Computed values

Within DFT (r2SCAN), IrLa2Si in Pmn21 is found to have a unit cell volume (8 atoms) of 202.2 Å³ and a volume per atom of 25.27 Å³.

Within DFT (PBEsol), Al2GaN3 in C222 is found to have a unit cell volume (24 atoms) of 258.4 Å³.